DFT results

- Pa<sub>2</sub>N<sub>2</sub>Po (space group I4/mmm, tetragonal): r²SCAN hull distance 0.0 meV/atom, cohesive energy 6.60 eV per atom, electronic density of states at the Fermi level N(E<sub>F</sub>) 0.83 per eV per atom, unenhanced Sommerfeld coefficient γ 9.85 mJ/(mol K²), crystal density 11.37 g cm⁻³, E<sub>form</sub> (SOC) -1.681 eV per atom
- Ba2Zr6BCl17 (space group I4/m): r²SCAN+rVV10 vib. entropy (50 K) 107 J/(mol K), vib. entropy (100 K) 299 J/(mol K), vib. entropy (200 K) 621 J/(mol K), vib. entropy (298 K) 850 J/(mol K), vib. entropy (600 K) 1279 J/(mol K), vib. entropy (1000 K) 1607 J/(mol K)
- LiNb<sub>2</sub>Se<sub>4</sub> (space group P-3m1, trigonal): r²SCAN+rVV10, harmonic upper limit of the r2SCAN phonon spectrum 317 1/cm, vibrational entropy S<sub>vib</sub> at 298 K (r2SCAN) 211.4 J/(mol K), wavenumber of the largest-magnitude imaginary phonon at the r2SCAN level including dispersion interactions (negative by convention, 0 if none) 0 1/cm
- iron(III) tantalate (FeTaO4) (space group P2/c, monoclinic): r²SCAN+U constant-volume heat capacity (Cv, 50 K) 13.2 J/(mol K), constant-volume heat capacity (Cv, 100 K) 40.8 J/(mol K), constant-volume heat capacity (Cv, 200 K) 87.0 J/(mol K), constant-volume heat capacity (Cv, 298 K) 112.2 J/(mol K), constant-volume heat capacity (Cv, 600 K) 138.0 J/(mol K), constant-volume heat capacity (Cv, 1000 K) 145.2 J/(mol K)
- Sr<sub>2</sub>CrO<sub>3</sub>Br (space group P4/nmm, tetragonal): r²SCAN+U+rVV10 vib. entropy (50 K) 14.7 J/(mol K), vib. entropy (100 K) 53.2 J/(mol K), vib. entropy (200 K) 125.3 J/(mol K), vib. entropy (298 K) 180.6 J/(mol K), vib. entropy (600 K) 291.2 J/(mol K), vib. entropy (1000 K) 378.0 J/(mol K)
- MgSb (space group Pbca, orthorhombic): r²SCAN+rVV10 vib. entropy (50 K) 11.4 J/(mol K), vib. entropy (100 K) 29.0 J/(mol K), vib. entropy (200 K) 56.4 J/(mol K), vib. entropy (298 K) 74.6 J/(mol K), vib. entropy (600 K) 108.4 J/(mol K), vib. entropy (1000 K) 133.8 J/(mol K)
- ErNiGe (space group Pnma, orthorhombic): r²SCAN hull distance 0.0 meV/atom, electronic density of states at the Fermi level N(E<sub>F</sub>) 0.51 per eV per atom, unenhanced Sommerfeld coefficient γ 3.63 mJ/(mol K²), crystal density 9.68 g cm⁻³
- Rb3Ce2MgSe6 (space group C2/m): r²SCAN+rVV10 hull distance 20 meV/atom, cohesive energy 4.20 eV per atom, electronic density of states at the Fermi level N(E<sub>F</sub>) 0.91 per eV per atom, unenhanced Sommerfeld coefficient γ 25.6 mJ/(mol K²), crystal density 4.68 g cm⁻³